First-principles data

Formula & Space group & Case & Functional & Remark & Result \\
\hline
KTa4Si8N16 & P-6m2 & - & r2SCAN & - & shear modulus 53 GPa; E 134 GPa \\
Zr4Ag3Au & P4mm & - & r2SCAN & - & real permittivity ε′ at 633 nm 6.9; imaginary permittivity ε″ at 633 nm 26 \\
magnesium antimonide & R-3c & - & r²SCAN+rVV10 shifted to the HSE06 gap & - & theoretical optical absorption onset relative to E_g 1.60 eV; E_onset (direct absorption, α = 10/μm) 2.35 eV; optical absorption coefficient for vertical transitions at a wavelength of 589 nm 3.0 per μm; η_max of an ideal 0.5 μm thick solar cell (direct transitions only) 2.7 % \\
Ca4Al6O13 & I-43m & interstitial Al & HSE06 & further charges may be stable & E(2+/3+) - E_VBM 3.04 eV; E_CBM - E(2+/3+) 2.52 eV; E(+/2+) - E_VBM 4.04 eV; E_CBM - E(+/2+) 1.52 eV \\
PbMgV2O8 & C2/m & - & r²SCAN+U & - & theoretical direct gap E_g^dir 2.60 eV \\
Ca2CoTaO6 & P21/m & - & r²SCAN+U shifted to the HSE06 gap & - & n (λ = 589 nm, E at 35° to a) 2.19; refractive index at 589 nm at 35° to the c axis 2.21; real part of the refractive index for E ∥ b at 589 nm 2.46 \\
Bi2Sn5S8 & P-3m1 & - & r²SCAN + spin-orbit coupling & The undoped crystal's own electrons and holes change the coefficient by 10 μV/K or more up to 10²⁰ per cm³ at 300 K, up to 10²⁰ at 600 K and up to 10²⁰ at 900 K, and the second set's often at heavier doping and lower temperature too. Those values hang on the overlap, and on giving electrons and holes the same relaxation time. r2SCAN can close a real gap. HSE06 gives these bands no gap & 300 K thermoelectric power (TEP) without doping 12 μV/K; 600 K thermoelectric power (TEP) without doping 37 μV/K; 900 K thermoelectric power (TEP) without doping 46 μV/K \\
Al2Te5 & I4/m & - & HSE06 & - & theoretical direct gap E_g^dir 2.01 eV; theoretical E_g (with SOC) 1.58 eV; theoretical min. direct gap (incl. SOC) 1.86 eV \\
GaTi5Se8 & P1 & - & r2SCAN & - & barycentre of the filled part of the Se 4p band referenced to the Fermi energy -3.78 eV \\
Ag2ScInS4 & I-4 & - & r2SCAN & - & rms vibrational amplitude of sulfur in the c direction at 298 K 0.146 Å; root-mean-square displacement of sulfur perpendicular to the c axis at 298 K 0.140 Å \\
Cu2GaAlS4 & I-4 & - & r2SCAN & - & average linear coefficient of thermal expansion (CTE) at 1000 K 10.2 10⁻⁶/K; average linear coefficient of thermal expansion (CTE) at 1300 K 10.2 10⁻⁶/K \\
YP2 & P6/mmm & - & r2SCAN & - & lowest zone-center optical phonon frequency (negative if imaginary) -121.8 cm^-1 \\
BiMnS2Br & C2/m & - & HSE06 & - & optical dielectric constant 7.26; refractive index 2.69; birefringence Δn 0.395; optical reflectivity at photon energies below E_g 0.210; α_el 19.2 Å³ per formula unit \\
Ag3GeF7 & Cm & mobile holes (h⁺) & r²SCAN + spin-orbit coupling & The undoped crystal's own electrons and holes change the coefficient by 10 μV/K or more up to 10¹⁹ per cm³ at 900 K, and the second set's often at heavier doping and lower temperature too. Those values hang on the gap, and on giving electrons and holes the same relaxation time. r2SCAN usually makes a gap too narrow. HSE06 gives these bands a gap of 2.51 eV; The holes are so heavy that they may hop rather than move in bands, which the calculation assumes & peak thermoelectric power factor per relaxation time at 300 K 11 ×10¹⁰ W/(m K² s); peak thermoelectric power factor per relaxation time at 600 K 13 ×10¹⁰ W/(m K² s); peak thermoelectric power factor per relaxation time at 900 K 11 ×10¹⁰ W/(m K² s) \\
MgZn7O8 & P3m1 & Cl substituting for O, 1b site (1/3, 2/3, 0.88) & HSE06 & - & E(0/+) - E_VBM 2.77 eV; E_CBM - E(0/+) 0.04 eV \\
La2Pt5Ga4 & Fmmm & - & r2SCAN & - & 11 component of the elastic stiffness tensor in Voigt notation 253 GPa; 12 component of the elastic stiffness tensor in Voigt notation 80.5 GPa; 13 component of the elastic stiffness tensor in Voigt notation 110 GPa; 22 component of the elastic stiffness tensor in Voigt notation 174 GPa; 23 component of the elastic stiffness tensor in Voigt notation 89.8 GPa; 33 component of the elastic stiffness tensor in Voigt notation 219 GPa \\
MgNi9Ge2 & P4/mmm & - & r2SCAN & - & net spin moment 0.19 μB/atom \\
KFePuS3 & P21/m & - & r²SCAN+rVV10 & - & Bader volume averaged over K sites 20.9 Å³; Bader volume averaged over Fe sites 12.5 Å³; Bader volume averaged over Pu sites 20.0 Å³; Bader volume averaged over S sites 31.4 Å³ \\
SiAsSe3 & R-3 & (01-18)-oriented surface, top layer Se, then Se, As (out of SiAs), Si (out of SiAs), Se, Se and Se, from the bulk band edges & r²SCAN+rVV10 & - & surface electron affinity χ 4.01 eV \\
NaSbTeO6 & P-31c & - & r2SCAN & - & principal EFG component V_zz at the Na site -0.22 ×10²¹ V/m²; asymmetry parameter of the electric field gradient at Na 0.00; absolute value of the nuclear quadrupole coupling constant of sodium 0.544 MHz; highest nuclear quadrupole resonance frequency of sodium 0.272 MHz; principal EFG component V_zz at the Sb site 6.01 ×10²¹ V/m²; asymmetry parameter of the electric field gradient at Sb 0.00 \\
rubidium pentahydrogen diphosphate & C2/c & electron transport & r²SCAN + spin-orbit coupling & - & Seebeck coefficient S at T = 300 K and doping concentration 1e+18 cm⁻³ -408 μV/K; Seebeck coefficient S at T = 300 K and doping concentration 1e+19 cm⁻³ -217 μV/K; Seebeck coefficient S at T = 300 K and doping concentration 1e+20 cm⁻³ -70 μV/K \\
CrTeS4 & P2/m & - & r²SCAN+rVV10 & - & DOS at E_F 0.074 per eV per atom \\
Au5Sn & C2 & - & r2SCAN & without LO-TO splitting & highest-frequency Γ mode without LO–TO splitting 136 cm^-1 \\
BaBr4 & P-1 & - & HSE06 & - & theoretical direct gap E_g^dir 3.01 eV; theoretical E_g (with SOC) 2.92 eV \\
Tl2PbBr4 & C2/m & - & PBEsol & - & volume 34.7 Å³/atom \\
CaMoSbO6 & C2/c & - & r²SCAN+U shifted to the HSE06 gap & - & n_∞ 2.09; optical dielectric constant 4.36; optical constant n at 589 nm 2.21; long-wavelength refractive-index anisotropy 0.204; birefringence at 589 nm 0.302; E_onset (direct absorption, α = 1/μm) 2.41 eV \\
Cd3BeO4 & Pmn21 & - & HSE06 & - & theoretical direct gap E_g^dir 1.85 eV; theoretical E_g (with SOC) 1.85 eV; density 6.47 g cm⁻³; energy above the lowest-energy combination of other phases 75 meV per atom \\
aluminum nitride & Fm-3m & N antisite on the Al site & r²SCAN with HSE06 band edges & - & E(+/2+) - E_VBM 0.73 eV; E_CBM - E(+/2+) 5.33 eV; E(0/+) - E_VBM 1.29 eV; E_CBM - E(0/+) 4.76 eV; E(2-/0) - E_VBM 1.79 eV; E_CBM - E(2-/0) 4.26 eV \\
Li2CaHfF8 & I-4 & - & r2SCAN & - & electron effective mass in the ab plane 35 m₀ \\
Ba4SrO5 & I4/m & holes & HSE06 + spin-orbit coupling & - & Seebeck coefficient S at T = 300 K and doping concentration 1e+18 cm⁻³ 609 μV/K; Seebeck coefficient S at T = 300 K and doping concentration 1e+19 cm⁻³ 412 μV/K; Seebeck coefficient S at T = 300 K and doping concentration 1e+20 cm⁻³ 226 μV/K; Seebeck coefficient S at T = 300 K and doping concentration 1e+21 cm⁻³ 97 μV/K \\
K2LiAlH6 & R-3m & Li self-interstitial & HSE06 & - & E(0/+) - E_VBM 3.59 eV; E_CBM - E(0/+) 0.10 eV \\
Ni4PtGa & Imma & - & r2SCAN & - & DOS at E_F with SOC 0.90 per eV per atom \\